Computed values

Calculations on RbLiO in Pnma with r2SCAN yield a V_zz at the Rb nucleus of 3.88 ×10²¹ V/m², a Rb-site field-gradient asymmetry parameter of 0.92, a magnitude of C_Q(Rb) of 12.5 MHz, a maximum rubidium nuclear quadrupole resonance (NQR) frequency of 7.10 MHz, a V_zz at the Li nucleus of 0.55 ×10²¹ V/m² and a Li-site field-gradient asymmetry parameter of 0.51.
Calculations on BaSiP2 in C2/c with the study of doping limits (r²SCAN+rVV10, against HSE06's band edges) yield an n-type doping limit below the conduction band minimum of -0.45 eV.
Calculations on CaMn2PN in Cmcm (at 600 K) with r2SCAN yield a heat-carrier mean free path (median) of 18 nm, a median group velocity v_g of the heat carriers of 3.5 km s⁻¹ and a median relaxation time of heat-carrying phonons of 5.0 ps.
Calculations on half-Heusler ScRhTe (+2.25% biaxial strain in the (001) plane) with r2SCAN yield a mean atomic volume of 21.1 Å³/atom.